Computed values

BaGaAlO4 [C2] | HSE06 | ΔH_f: -2.7 eV per atom
Ba4FeTi2O10 [Cmce, orthorhombic] | r2SCAN+U and HSE06 | wavenumber of the highest-lying longitudinal polar phonon: 803 cm⁻¹
KLiPdCl6 [P312, trigonal], biaxial ε_∥ = -0.8%, (11-20) plane | PBEsol (remark: without LO-TO splitting) | maximum zone-center phonon frequency (no LO-TO splitting): 351 cm⁻¹
KCuS [Pnma, orthorhombic], K(i) | HSE06 | (0/+) thermodynamic transition level above the valence band edge: 2.73 eV | (0/+) thermodynamic transition level below the conduction band edge: 0.21 eV
Sn2Ta2O7 [C2/m, monoclinic] | r²SCAN | ΔH_f: -2.4 eV per atom
Sc4Ru3Ir [Im-3m, cubic] | PBEsol | V/N: 16 Å³/atom
ScMg14In [P4/mmm] | r²SCAN | average volume of scandium atoms by Bader partitioning: 19.9 Å³ | average volume of magnesium atoms by Bader partitioning: 19.6 Å³ | average volume of indium atoms by Bader partitioning: 46.3 Å³
Ag6Zn4Al [Cmcm, orthorhombic] | r²SCAN | calculated band-gap energy: 0.0 eV
BeSiF6 [R-3, rhombohedral] | r²SCAN | ΔH_f: -3.3 eV per atom
Mg30CrSnO32 [P4/mmm, tetragonal] | r2SCAN+U | calculated band-gap energy: 1.4 eV
V2CrNi [P4/mmm, tetragonal] | r²SCAN | second-order elastic constant C11: 271 GPa | second-order elastic constant C12: 116 GPa | second-order elastic constant C13: 103 GPa | second-order elastic constant C33: 286 GPa | second-order elastic constant C44: 69.2 GPa | second-order elastic constant C66: 78.0 GPa
α-quartz SiO2, Hf(Si)–B(Si) | PBE0 | binding energy of the complex (positive = bound) for (B(Si)–Hf(Si)) (q = 0) from B(Si) (q = 0) + Hf(Si) (q = 0): 0.43 eV | binding energy of the complex (positive = bound) for (B(Si)–Hf(Si)) (q = -1) from B(Si) (q = -1) + Hf(Si) (q = 0): 0.27 eV
La3YN4 [P2/c] | r²SCAN | second-order elastic constant C44: 46.9 GPa | second-order elastic constant C55: 74.5 GPa | second-order elastic constant C66: 68.4 GPa | second-order elastic constant C15: 4.6 GPa | second-order elastic constant C25: -9.2 GPa | second-order elastic constant C35: -2.0 GPa
Ag2BiAsO6 [C2, monoclinic], [100] axis strained by +2.4%, remaining dimensions unchanged | r2SCAN+SOC | E_strained − E_unstrained: 5.206 meV/atom | uniaxial normal stress (compression negative): 4.938 GPa
Cu with Hf in solid solution | r²SCAN | SFE slope dγ_SF/dc: -1.24 mJ/m² per at.% | stacking fault energy of the pure metal: 51.1 mJ/m² | ΔV per solute atom: 10.8 Å³
Cs2MgCl4 [Pnma, orthorhombic] | r2SCAN+rVV10 | band gap pressure coefficient: 123 meV/GPa | calculated V(dE_g/dV): -1.78 eV | calculated a_V (lowest direct gap): -1.84 eV | bulk modulus −V(∂P/∂V): 14.5 GPa
monoclinic ZnAs2, O(As), crystallographic site 4e, x/a = 0.07, y/b = 0.74, z/c = 0.89 | DD-RSH-CAM | (0/+) thermodynamic transition level above the valence band edge: 0.16 eV | (0/+) thermodynamic transition level below the conduction band edge: 0.77 eV | (−/0) thermodynamic transition level above the valence band edge: 0.38 eV | (−/0) thermodynamic transition level below the conduction band edge: 0.55 eV
gamma-MoC [P-6m2, hexagonal], ε_biax = +2% in the (0001) plane, all other strains zero | HSE06 | calculated band-gap energy: 0.0 eV; vs lab value: unstrained MoC (NaCl type, Fm-3m): band gap = 0 eV (a metal, no gap)
Zr4PdAl [I422, tetragonal] | r²SCAN | Re ε_r at 633 nm wavelength: -6.1 | imaginary part of the relative permittivity at 633 nm: 19
1T-ZrS2 | r2SCAN+D3(BJ) | ρ_calc: 3.788 g cm⁻³ | avg. NN distance r_NN: 2.562 Å | unit-cell parameter a: 3.670 Å | unit-cell parameter c: 5.839 Å | average distance from the S site to its 3 nearest neighbors: 2.562 Å; vs lab value: density = 3.82 g/cm³ (hexagonal, theoretical density), a = 3.662, c = 5.813 Å (octahedral coordination)
KNaLaNbO5 [P4/nmm, tetragonal], Mg(La), optimal growth conditions for forming the defect | r2SCAN with HSE06 band edges (remark: further charges may be stable) | formation energy E_f of the defect with charge +1 for a Fermi level at the top of the valence band: 1.62 eV | formation energy E_f of the defect with charge 0 for a Fermi level at the top of the valence band: 2.56 eV | formation energy E_f of the defect with charge -1 for a Fermi level at the top of the valence band: 4.17 eV
(100) Ba4Cu3Ge20 surface [Pm-3n, cubic], terminated by Ba3Cu2Ge4 over 2 Ge and, on the other side, terminated by 2 Ge over 6 Ge | r²SCAN | mean E_surf: 0.88 J m-2 | mean surface stress (f_xx + f_yy)/2 (tension positive): -0.2 N/m
W2S2SeTe [P3m1] | r2SCAN+D3(BJ) | calculated band-gap energy: 0.8 eV
α-Ca3Al2N4 | r2SCAN shifted to the HSE06 gap | static refractive index n(0): 2.20 | high-frequency dielectric constant: 4.84 | 589 nm refractive index: 2.29 | long-wavelength refractive-index anisotropy: 0.040 | Δn(589 nm): 0.053 | Abbe number V_d: 17
TiSi2-type RuAl2, V(Al) | DD-RSH-CAM | (−/0) thermodynamic transition level above the valence band edge: 0.00 eV | (−/0) thermodynamic transition level below the conduction band edge: 0.36 eV | (2−/−) thermodynamic transition level above the valence band edge: 0.00 eV | (2−/−) thermodynamic transition level below the conduction band edge: 0.36 eV | (3−/2−) thermodynamic transition level above the valence band edge: 0.02 eV | (3−/2−) thermodynamic transition level below the conduction band edge: 0.35 eV
Si2CSn [Fmm2, orthorhombic], biaxial ε_∥ = +1.5%, (010) plane | HSE06 | calculated band-gap energy: 0.4 eV
Co4ZnAl5 [P4/mmm, tetragonal] | r²SCAN | mean imaginary part of the interband dielectric function from 800 to 2500 nm: 37
Mg2Al2Te2S3 [P-3m1, trigonal] | r2SCAN and r2SCAN+rVV10 | static dielectric constant: 11
Ge3Si3N8 [R3], +3% uniaxial strain along [0001] | PET-MAD-S 1.6 (machine-learned potential) | V/N: 11 Å³/atom
Sc5SiTe5 [C2/m], (001) surface | r2SCAN+rVV10 | surface energy per unit area: 0.7 J m-2
Ca2AsPS6 [R3, rhombohedral], biaxial ε_∥ = +0.5%, (0001) plane | MACE-MPA-0+D3(BJ) (machine-learned potential) | E_strained − E_unstrained: 0.291 meV/atom | average in-plane stress (σ_xx + σ_yy)/2 (tensile > 0): 0.402 GPa
In2O3-SnO2 glass (molar ratio 62.6:37.4) | r2SCAN+rVV10 (remark: a learned potential made the glass) | phonon heat capacity C_v(500 K) in the harmonic approximation: 0.418 J/(g K) | phonon heat capacity C_v(600 K) in the harmonic approximation: 0.430 J/(g K)